compound; space group; theory; remark; result
ammoniated mercury (Hg(NH₂)Cl); Pmma; r2SCAN+rVV10; -; net moment per formula unit 0.00 μB
palladium(II) bromide (PdBr₂); Pnma; r2SCAN; -; total magnetic moment 0.00 μB/formula unit
Ba2NiRuO6; R-3m; r2SCAN+U; -; total magnetic moment 4.0 μB/formula unit
PuMnPb₂O₆; C2/m; r2SCAN+U; -; total spin moment 0.00 μB/formula unit
CoAg₄O₃; Cc; r2SCAN; another spin order may be lower; net moment 3.06 μB per formula unit
RuSrBaO₄; I4mm; r2SCAN; the magnetic order is undecided; total magnetic moment per formula unit 2.01 μB
Ti₂Na₂Sb₂O; I4/mmm; r2SCAN; -; net magnetic moment per formula unit 0.00 μB
CsCu3TiS4; P21/m; r2SCAN+rVV10; -; total magnetic moment per formula unit 0.00 μB
HF₄N; Cmc2₁; r2SCAN+D3; -; total magnetic moment per formula unit 0.00 μB
LuPS; P4/nmm; r2SCAN; -; total magnetic moment per formula unit 0.00 μB
NbFeCa₂O₆; P4/mmm; PBEsol; another spin order may be lower; net magnetic moment 2.64 μB per formula unit
MnAuAs; P4/nmm; PBE; not the ground state; total spin moment 0.00 μB per formula unit
Ru₂YB₂; Fddd; r2SCAN; -; net moment per formula unit 0.00 μB
Ta₃Na₂Cl₉; C2/m; r2SCAN+rVV10; -; total spin moment 0.00 μB/formula unit
SnZnNiBa₆; Immm; r2SCAN; -; net moment per formula unit 0.73 μB
Pd₁₅As₂; R3̄; r2SCAN; -; net moment 0.00 μB per formula unit
Zn₂MgTe₃; Cc; r2SCAN+rVV10; -; net magnetic moment per formula unit 0.00 μB
gadolinium zirconate pyrochlore; -; r2SCAN+rVV10; -; net magnetic moment 0.00 μB per formula unit
AgAsSe₂; Cc; r2SCAN+rVV10; -; net moment 0.00 μB per formula unit
chromium(II) orthosilicate (Cr₂SiO₄); Fddd; RPBE; in its own antiferromagnetic order; total magnetic moment per formula unit 0.00 μB
WNi₂Ta₄Cu₁₃S₂₀; P4̄2m; r2SCAN+rVV10; the magnetic order is undecided; total spin moment per formula unit 1.00 μB
Pt₄₀Fe₁₅Sc; P1; r2SCAN; -; total spin moment 63.34 μB/formula unit
strontium orthoborate (Sr₃(BO₃)₂); R3̄c; r2SCAN; -; net moment per formula unit 0.00 μB
Zn₂Ge₂Sb₃As; C2; r2SCAN; -; magnetic moment 0.00 μB/formula unit
HfCs₂I₄Cl₂; I4/mmm; r2SCAN+rVV10; -; magnetic moment per formula unit 0.00 μB
NiTa₂O₄Se₂; P2₁/c; r2SCAN+rVV10; -; net magnetic moment per formula unit 0.00 μB
Fe₂SrBa₃Se₉; P3m1; HSE06; not the ground state; magnetic moment per formula unit 0.22 μB
MnLaPO; P4/nmm; HSE06; -; net magnetic moment 0.00 μB/formula unit
Co₂VMg; P4/mmm; r2SCAN; -; total magnetic moment 0.00 μB per formula unit
Sb₄CoNi₃O₁₂; P1̄; PBE+U; another spin order may be lower; magnetic moment 1.0 μB per formula unit
BaGd2O3; C2/m; r2SCAN; -; net magnetic moment 0.00 μB/formula unit
SnAlNaSe₄; I4̄; r2SCAN+rVV10; -; net moment per formula unit 0.00 μB